DFT results

Task: estimate the r2SCAN result for cubic La3S4 [I-43d].
Answer: L* (CIELAB colour) 49, CIELAB a* 0.00, CIELAB b* (+ yellow, − blue) -8 and CIELAB chroma C* 8

Q: What does r2SCAN give for trigonal Ir2Al2Si [P-3m1]?
A: The L* (CIELAB colour) is 64, the CIELAB a* is 20, the CIELAB b* (+ yellow, − blue) is -5 and the CIELAB chroma C* is 21.

Task: estimate the r2SCAN+U result for NiRhO4 [Cmmm].
Answer: L* (CIELAB colour) 72, CIELAB a* 1, CIELAB b* (+ yellow, − blue) 23 and CIELAB chroma C* 23

Q: What does r2SCAN give for orthorhombic BaAg2Al4 [Cmmm]?
A: The L* (CIELAB colour) is 86, the CIELAB a* is 0.00, the CIELAB b* (+ yellow, − blue) is 0.00 and the CIELAB chroma C* is 0.00.

Q: What does r2SCAN give for orthorhombic ScCu2Au [Pmmn]?
A: The L* (CIELAB colour) is 74, the CIELAB a* is 1, the CIELAB b* (+ yellow, − blue) is 0.00 and the CIELAB chroma C* is 1.

Task: estimate the r2SCAN result for orthorhombic Y2Co2SnC [Immm].
Answer: L* (CIELAB colour) 75, CIELAB a* -3, CIELAB b* (+ yellow, − blue) 11 and CIELAB chroma C* 11

Task: estimate the r2SCAN result for orthorhombic ScTaB3 [Cmcm].
Answer: L* (CIELAB colour) 72, CIELAB a* 0.00, CIELAB b* (+ yellow, − blue) -1 and CIELAB chroma C* 1

Task: estimate the r2SCAN+rVV10 result for Ba4Sb3 [I-43d].
Answer: L* (CIELAB colour) 65, CIELAB a* 0.00, CIELAB b* (+ yellow, − blue) 5 and CIELAB chroma C* 5

Q: What does r2SCAN give for rhombohedral RhPdPt2 [R-3m]?
A: The L* (CIELAB colour) is 89, the CIELAB a* is 0.00, the CIELAB b* (+ yellow, − blue) is 3 and the CIELAB chroma C* is 3.

Q: What does r2SCAN give for hexagonal In15Bi [P-6m2]?
A: The L* (CIELAB colour) is 96, the CIELAB a* is 0.00, the CIELAB b* (+ yellow, − blue) is 0.00 and the CIELAB chroma C* is 0.00.

Task: estimate the r2SCAN result for tetragonal Hf5Ru4Zn [P4/mmm].
Answer: L* (CIELAB colour) 77, CIELAB a* 1, CIELAB b* (+ yellow, − blue) 4 and CIELAB chroma C* 4

Q: What does r2SCAN give for tetragonal YAg6Si2 [P4/mmm]?
A: The L* (CIELAB colour) is 79, the CIELAB a* is 5, the CIELAB b* (+ yellow, − blue) is 4 and the CIELAB chroma C* is 7.

Q: What does r2SCAN give for rhombohedral LaMgAu4Sn2 [R-3m]?
A: The L* (CIELAB colour) is 82, the CIELAB a* is 2, the CIELAB b* (+ yellow, − blue) is 4 and the CIELAB chroma C* is 4.

Q: What does r2SCAN give for cubic LiMgPdSn [F-43m]?
A: The L* (CIELAB colour) is 52, the CIELAB a* is 3, the CIELAB b* (+ yellow, − blue) is -35 and the CIELAB chroma C* is 35.

Task: estimate the r2SCAN result for cubic perovskite SrNbO3 [Pm-3m].
Answer: L* (CIELAB colour) 67, CIELAB a* 47, CIELAB b* (+ yellow, − blue) 72 and CIELAB chroma C* 86

Q: What does r2SCAN give for RhIr2Pt [R3m]?
A: The L* (CIELAB colour) is 91, the CIELAB a* is -1, the CIELAB b* (+ yellow, − blue) is 2 and the CIELAB chroma C* is 2.

Q: What does r2SCAN+rVV10 give for monoclinic BaBiAs [C2/m]?
A: The L* (CIELAB colour) is 69, the CIELAB a* is -2, the CIELAB b* (+ yellow, − blue) is 4 and the CIELAB chroma C* is 4.

Task: estimate the r2SCAN+rVV10 result for tetragonal Y4PTe3 [I4/mmm].
Answer: L* (CIELAB colour) 46, CIELAB a* 7, CIELAB b* (+ yellow, − blue) -11 and CIELAB chroma C* 14

Q: What does r2SCAN give for trigonal Sc3Pd4In2 [P-3m1]?
A: The L* (CIELAB colour) is 70, the CIELAB a* is 8, the CIELAB b* (+ yellow, − blue) is 4 and the CIELAB chroma C* is 9.

Q: What does r2SCAN give for tetragonal Mg3Pt12In [P4/mmm]?
A: The L* (CIELAB colour) is 86, the CIELAB a* is -3, the CIELAB b* (+ yellow, − blue) is 1 and the CIELAB chroma C* is 4.

Q: What does r2SCAN give for rhombohedral CoPdGe4 [R-3m]?
A: The L* (CIELAB colour) is 76, the CIELAB a* is 5, the CIELAB b* (+ yellow, − blue) is -1 and the CIELAB chroma C* is 5.

Task: estimate the r2SCAN result for tetragonal FeCo5Al4 [P4/mmm].
Answer: L* (CIELAB colour) 77, CIELAB a* 0.00, CIELAB b* (+ yellow, − blue) 2 and CIELAB chroma C* 2

Task: estimate the r2SCAN result for orthorhombic Mo3Cr5 [Cmmm].
Answer: L* (CIELAB colour) 81, CIELAB a* 0.00, CIELAB b* (+ yellow, − blue) -1 and CIELAB chroma C* 1

Task: estimate the r2SCAN result for monoclinic La2Ru3B5 [C2].
Answer: L* (CIELAB colour) 74, CIELAB a* 0.00, CIELAB b* (+ yellow, − blue) 2 and CIELAB chroma C* 2

Task: estimate the r2SCAN result for cubic Sr2MgTaO6 [Fm-3m].
Answer: L* (CIELAB colour) 28, CIELAB a* -3, CIELAB b* (+ yellow, − blue) -11 and CIELAB chroma C* 11

Task: estimate the r2SCAN result for hexagonal Y2Pt3Zn [P63/mmc].
Answer: L* (CIELAB colour) 78, CIELAB a* -2, CIELAB b* (+ yellow, − blue) -1 and CIELAB chroma C* 2

Q: What does r2SCAN give for ScZr2Ni4Si4 [Immm]?
A: The L* (CIELAB colour) is 75, the CIELAB a* is 2, the CIELAB b* (+ yellow, − blue) is 0.00 and the CIELAB chroma C* is 2.

Task: estimate the r2SCAN result for Pd8Al2Ge [Immm].
Answer: L* (CIELAB colour) 82, CIELAB a* 0.00, CIELAB b* (+ yellow, − blue) 4 and CIELAB chroma C* 4

Task: estimate the r2SCAN result for hexagonal Sr2LaCu6 [P6/mmm].
Answer: L* (CIELAB colour) 77, CIELAB a* 6, CIELAB b* (+ yellow, − blue) 4 and CIELAB chroma C* 7

Task: estimate the r2SCAN result for LaZrIr2Zn [I-4m2].
Answer: L* (CIELAB colour) 77, CIELAB a* 3, CIELAB b* (+ yellow, − blue) 1 and CIELAB chroma C* 3

Q: What does r2SCAN give for tetragonal U2OsC2 [I4/mmm]?
A: The L* (CIELAB colour) is 78, the CIELAB a* is -1, the CIELAB b* (+ yellow, − blue) is 2 and the CIELAB chroma C* is 2.

Task: estimate the r2SCAN result for monoclinic AgGa2Al6 [C2/c].
Answer: L* (CIELAB colour) 93, CIELAB a* 0.00, CIELAB b* (+ yellow, − blue) 0.00 and CIELAB chroma C* 0.00